- Ba19Se21 (P-1): r2SCAN+rVV10 conventional cell volume 1433 Å³, number of atoms in the cell 40
- LaPtRhY (Amm2): HSEsol conventional cell volume (Z = 2) 177.9 Å³
- AsIr16O48Y7 (Cm): r²SCAN conventional cell volume (144 atoms) 1778 Å³
- BeCa8Mn15P16 (P3m1): r²SCAN conventional cell volume 770.8 Å³, number of formula units Z 1, volume per atom 19.27 Å³